DFT (PBEsol) predicts that Al5ScN6 in P3m1 has a unit cell volume (Z = 1) of 132.9 Å³.

r2SCAN meta-GGA gives SrPdRuGe2 in I-4m2 a unit cell volume of 193.9 Å³ and a number of atoms in the cell of 10.

DFT (PBEsol) predicts that GaCuZnBeSe4 in I-4 has a cell volume (Z = 2) of 328.9 Å³ and a volume per atom of 20.55 Å³.

r2SCAN meta-GGA predicts that Ni2BeF6 in P4_2/mnm has a volume of the conventional unit cell (Z = 2) of 175.1 Å³.